trigonal HfPoS in P3m1 by r²SCAN+rVV10 => L* value 63, a* value 11, CIELAB b* (+ yellow, − blue) 4, CIELAB chroma C* 12
tetragonal Ni4Sn6Sr in I-42m by r2SCAN meta-GGA => L* value 79, a* value -1, CIELAB b* (+ yellow, − blue) 0.00, CIELAB chroma C* 1